Calculated properties

compound  space group  functional  result
SrAl2O4  P21  rigid-ion Morse (force field)  cell volume (Z = 4) 371.4 Å³; volume per atom 13.26 Å³
Tb₅NiSb₉  #85  PBE  cell volume (Z = 2) 802.5 Å³
TaMoSe2Te2  P3m1  rVV10  cell volume 148.7 Å³; number of atoms in the cell 6
Sr₇ZrN₆  #60  r2SCAN  cell volume 1139 Å³; number of atoms in the cell 56
TlAlNAs  #160  HSE06  cell volume (hexagonal axes, 24 atoms) 451.4 Å³; volume per atom 18.81 Å³
MgTiIn₂  #123  r2SCAN  cell volume (Z = 1) 81.16 Å³
RbCd3ZnPAs2  Pmm2  PBEsol  cell volume 195.0 Å³; number of atoms in the cell 8; volume per atom 24.37 Å³
LTT La₂NiO₄  -  r²SCAN+U  cell volume 382.8 Å³; number of formula units Z 4; volume per atom 13.67 Å³
Hf₃InN  #63  r2SCAN  cell volume 353.2 Å³; number of atoms in the cell 20; volume per atom 17.66 Å³
PtOS  #129  PBEsol  cell volume (Z = 2) 74.37 Å³; volume per atom 12.40 Å³
K₂Na(IO₃)₃  #158  r2SCAN  cell volume (30 atoms) 521.4 Å³; volume per atom 17.38 Å³
BiAsO3  P21/c  r2SCAN  cell volume 688.4 Å³; number of formula units Z 8
Co₃Pd₅  #123  r2SCAN  cell volume 108.3 Å³; number of formula units Z 1
W3Al  Pm-3n  r2SCAN  cell volume (Z = 2) 122.9 Å³
YGaN₂  #115  SevenNet-0 (machine-learned potential)  cell volume 60.85 Å³; number of atoms in the cell 4
ZrTiVN₃  #156  PET-OMAD-S (machine-learned potential)  cell volume (6 atoms) 58.86 Å³
WTe₄O₅F₂₀  #2  r²SCAN+rVV10  cell volume 895.2 Å³; number of formula units Z 2; volume per atom 14.92 Å³
Y₂Pd₂Pb  #127  PET-OMAD-S (machine-learned potential)  cell volume (10 atoms) 217.7 Å³
Y3PdZn2  P-3m1  PET-OMAD-S (machine-learned potential)  cell volume 128.3 Å³; number of atoms in the cell 6; volume per atom 21.38 Å³
WMoO₆  #65  PBEsol  cell volume 719.3 Å³; number of formula units Z 6
CsAgCaCl₄  #11  r²SCAN+rVV10  cell volume (14 atoms) 408.0 Å³
HfSeTe  #164  BEEF-vdW  cell volume 179.1 Å³; number of formula units Z 2
Pb₂HfSnO₆  #123  SevenNet-l3i5 (machine-learned potential)  cell volume 141.9 Å³; number of atoms in the cell 10; volume per atom 14.19 Å³
rutile-type iron difluoride  -  optB88-vdW  cell volume (6 atoms) 73.26 Å³; volume per atom 12.21 Å³